Simulation summary

MgPb4Se3S2 [Immm]
functional: DFT (PBEsol)
remark: doubtful: the gap is so narrow that the bands may be inverted
hole conductivity effective mass (directional harmonic mean): 0.166 m₀

NO2 [P-1], at 6 GPa
functional: AK13
remark: doubtful
hole conductivity effective mass (directional harmonic mean): 1.743 m₀

orthorhombic Al2NP [#26]
functional: DFT (PBEsol)
hole conductivity effective mass (directional harmonic mean): 0.439 m₀
Hill shear modulus: 63.79 GPa
E_VRH: 164.1 GPa
Poisson's ratio (Voigt–Reuss–Hill average): 0.286
empirically estimated Vickers hardness: 9.633 GPa

C6H2F4 [P21/c]
functional: rVV10
remark: doubtful
hole conductivity effective mass (directional harmonic mean): 3.066 m₀

tetragonal SeTe3Zn4 [#121]
functional: DFT (PBEsol)
hole conductivity effective mass (directional harmonic mean): 0.189 m₀
Hill shear modulus: 25.14 GPa
E_VRH: 65.21 GPa
c11: 75.11 GPa
c12: 42.62 GPa

rhombohedral GaO3Y [#155]
functional: DFT (r2SCAN)
remark: doubtful
hole conductivity effective mass (directional harmonic mean): 2.014 m₀

orthorhombic Al3InP2Sb2 [#35]
functional: DFT (r2SCAN)
hole conductivity effective mass (directional harmonic mean): 0.263 m₀

monoclinic AlCl6Y [#5]
functional: r2SCAN+D3(BJ)
remark: doubtful
hole conductivity effective mass (directional harmonic mean): 1.941 m₀

rhombohedral CaS2Sr [#166]
functional: DFT (PBEsol)
hole conductivity effective mass (directional harmonic mean): 0.482 m₀
Hill shear modulus: 37.51 GPa
E_VRH: 92.30 GPa
c11: 103.7 GPa
c12: 29.64 GPa

36H-silicon carbide, +6.75% shear strain between [0001] and [11-20]
functional: hybrid DFT (HSE06)
remark: doubtful: the result may have an error that comes from the set-up or the analysis
hole conductivity effective mass (directional harmonic mean): 0.996 m₀
experimental value: SiC (6H, P63mc): hole mass = 1 m_e (p-type, Hall measurements)

orthorhombic InO7Pt2Y [#74]
functional: DFT (r2SCAN)
hole conductivity effective mass (directional harmonic mean): 1.543 m₀
Hill shear modulus: 103.3 GPa
E_VRH: 267.2 GPa
Poisson's ratio (Voigt–Reuss–Hill average): 0.294
polycrystalline longitudinal elastic wave velocity vl: 6.228 km s⁻¹

rhombohedral Pt3S5Se [#146], on the lattice of Mo3S5Se
functional: rev-vdW-DF2
hole conductivity effective mass (directional harmonic mean): 1.090 m₀